PbTaO4 (space group P-1)
functional: r²SCAN+rVV10
volume of the unit cell (24 atoms): 319.0 Å³

monoclinic TlH2N (space group No. 11)
functional: rev-vdW-DF2
volume of the unit cell: 110.1 Å³
number of formula units Z: 2
volume per atom: 13.76 Å³

triclinic RbPb2PuCl8 (space group No. 2)
functional: r²SCAN+U
volume of the unit cell: 403.7 Å³
number of atoms in the cell: 12
volume per atom: 33.64 Å³

cubic Sr2FeOsO6 (space group No. 225)
functional: r²SCAN+U
volume of the unit cell: 489.2 Å³
number of atoms in the cell: 40

Sn4SO7 (space group R3)
functional: r²SCAN
volume of the unit cell (hexagonal axes): 435.8 Å³
number of atoms in the cell: 36

tetragonal CoO2 (space group No. 141)
functional: r²SCAN+U
volume of the unit cell: 245.3 Å³
number of atoms in the cell: 24
volume per atom: 10.22 Å³

La16Au24Al7Pb (space group Fmm2)
functional: r²SCAN
volume of the unit cell (192 atoms): 4675 Å³

rhombohedral Dy3Mn6NiC2 (space group No. 166)
functional: GGA-PBE
volume of the unit cell (hexagonal axes, Z = 3): 501.5 Å³

monoclinic TbZrVO6 (space group No. 14)
functional: r²SCAN
volume of the unit cell: 437.8 Å³
number of formula units Z: 4

monoclinic HfTeS4 (space group No. 12)
functional: SevenNet-l3i5+D3(BJ) (machine-learned potential)
volume of the unit cell: 267.5 Å³
number of atoms in the cell: 12
volume per atom: 22.29 Å³

tetragonal PdPt2Ni9 (space group No. 123)
functional: GGA-PBE
volume of the unit cell: 146.1 Å³
number of formula units Z: 1

tetragonal HfRuVSi2 (space group No. 119)
functional: HISS
remark: doubtful
volume of the unit cell (10 atoms): 151.8 Å³

tetragonal LiSrAgGeS4 (space group No. 82)
functional: r²SCAN
volume of the unit cell: 348.0 Å³
number of formula units Z: 2

triclinic Tl3Fe3V2O11 (space group No. 1)
functional: r²SCAN
volume of the unit cell (Z = 1): 299.6 Å³

hexagonal TaGe2 (space group No. 180)
functional: rev-vdW-DF2
volume of the unit cell (9 atoms): 149.7 Å³
volume per atom: 16.63 Å³

orthorhombic HfMo3 (space group No. 71)
functional: r²SCAN
volume of the unit cell: 134.0 Å³
number of formula units Z: 2